Simulation summary

strontium calcium copper arsenide (SrCaCu₂As₂) [P3̄m1], (101̄2) face, outermost layer As, subsurface Cu, from the bulk band edges; r²SCAN; CBM depth below vacuum: 2.92 eV
bismuth scandium tungsten oxide (BiScWO₆) [P3̄1c], (0001) face, outermost layer a half layer of Bi, subsurface 3 O, from the bulk band edges; r²SCAN; CBM depth below vacuum: 3.21 eV
K₂Na₃SiP₃ [Pnma], (001) face, outermost layer Na, subsurface P, from the bulk band edges; r2SCAN+rVV10; CBM depth below vacuum: 2.25 eV
ZrPt4S5Se5 [Cm], sheet, 1 layer; rVV10 (remark: doubtful); CBM depth below vacuum: 5.04 eV
YPS₄ [I4₁/acd], (112) face, outermost layer S, subsurface a half layer of S and S, from the bulk band edges; r²SCAN; CBM depth below vacuum: 4.22 eV
Sb₄SiTe₇ [P3̄m1], (0001) face, outermost layer Te, subsurface Sb, Te and Si, from the bulk band edges; HSE; CBM depth below vacuum: 4.08 eV
thallium praseodymium molybdenum oxide (TlPrMo₂O₈) [P4/nnc], (112) face, outermost layer O, subsurface O and O, from the bulk band edges; r²SCAN (remark: 4f levels left out); CBM depth below vacuum: 3.34 eV
Rb2MgClBr3 [Immm], (100) surface, 12.5 Å film; r²SCAN; CBM depth below vacuum: 1.63 eV
C9H11Cu2N15 [P-1], (001) surface, ending in HN over N, from the bulk band edges; HSE; CBM depth below vacuum: 3.80 eV
CaNi₂O₃(O₂) [Pmmn], (011) face, outermost layer O, subsurface O (out of NiO) and Ca, from the bulk band edges; r²SCAN; CBM depth below vacuum: 5.25 eV
2H-CuInO2 [P63/mmc], (10-10) surface, ending in CuO2 over 2 In, from the bulk band edges; HSE; CBM depth below vacuum: 4.20 eV
Ba2AlSbO6 [Fm-3m], (311) surface, ending in half a plane of Sb over BaO3, from the bulk band edges; r²SCAN; CBM depth below vacuum: 3.06 eV
C₁₇H₉Cl₂NO₃Pb [P1̄], (111̄) face, outermost layer H (out of C₂HCl), subsurface C, 2 H, 2 C, 2 C, OH, C₂Cl (out of C₂HCl) and Cl, from the bulk band edges; HSE; CBM depth below vacuum: 4.02 eV
intermetallic BaMg₂Bi₂ [I4/mmm], (103) face, outermost layer Mg, subsurface Bi, from the bulk band edges; r2SCAN+rVV10; CBM depth below vacuum: 3.09 eV
C₄H₃KN₂O₄ [C2/c], (100) face, outermost layer OH, subsurface O, from the bulk band edges; HSE; CBM depth below vacuum: 2.65 eV
lead selenide (PbSe₃) [P2₁/m], (100) face, outermost layer Se, subsurface Se and Pb, from the bulk band edges; HSE; CBM depth below vacuum: 4.60 eV
trirutile ZnTa₂O₆, (100) face, 7.1-Å-thick slab; vdW-DF3-opt2; CBM depth below vacuum: 4.36 eV
Sr2GeSe2S2 [Ama2], (010) surface, ending in S over 2 Se, Ge, Sr, S and 2 Sr, from the bulk band edges; HSE; CBM depth below vacuum: 5.23 eV
copper titanium oxide (CuTi₂O₅) [C2/c], (510) face, outermost layer 2 O (out of Ti₂O₄), subsurface O, Ti₂O (out of Ti₂O₄) and Ti₂O₄, from the bulk band edges; HSE; CBM depth below vacuum: 4.59 eV
lanarkite-type Pb₂MoO₅, (100) face, outermost layer O, subsurface Mo, from the bulk band edges; r²SCAN; CBM depth below vacuum: 4.44 eV
Pb₂GeBr₆ [P3̄1m], two-dimensional (2D) nanosheet, 4 monolayers; LDA; CBM depth below vacuum: 4.39 eV
Mg3PtO2(BO3)2 [C2/m], (111) surface, ending in O over half a plane of Mg2B2, 2 O, O and MgPt, from the bulk band edges; r²SCAN; CBM depth below vacuum: 4.11 eV
Zn3S2Se [P3m1], (11-20) surface, 5.8 Å film; PBEsol+D3(BJ); CBM depth below vacuum: 3.65 eV
potassium copper cobalt hydride (K₂CuCoH₆) [P3̄m1], (112̄0) face, 5.6-Å-thick slab; HLE17; CBM depth below vacuum: 1.95 eV
silver molybdenum oxide (Ag₂Mo₂O₇) [P1̄], (11̄1) face, outermost layer O, subsurface Ag, from the bulk band edges; r²SCAN; CBM depth below vacuum: 4.14 eV
ramsdellite TiO₂ [Pnma], (101) face, outermost layer O, subsurface TiO, from the bulk band edges; HSE; CBM depth below vacuum: 4.60 eV [observed: TiO2 (rutile, P42/mnm): surface electron affinity = 4 eV (single crystal, vacuum-reduced n-type, derived using Au work function 4.9 eV, Au Schottky barrier height)]
Fe₃(PO₄)₂·8H₂O [C2/m], (010) face, outermost layer 2 H, subsurface 2 O and 2 H, from the bulk band edges; r2SCAN+U+rVV10; CBM depth below vacuum: 1.03 eV
MgIn₂Po₄ [I4̄2m], (101) face, 5.7-Å-thick slab; r2SCAN+D3(BJ)-ATM; CBM depth below vacuum: 4.28 eV
YScN2 [R-3m], (10-10) surface, 3.8 Å film; r2SCAN+SOC; CBM depth below vacuum: 1.69 eV
strontium cadmium antimonide (SrCd₂Sb₂) [P3̄m1], (101̄2) face, outermost layer a half layer of Sr, subsurface Cd, from the bulk band edges; r2SCAN+rVV10; CBM depth below vacuum: 3.06 eV